Calculated properties

CsCaLaTe3 (Cmcm); r²SCAN; conventional cell volume (Z = 4): 1066 Å³; volume per atom: 44.43 Å³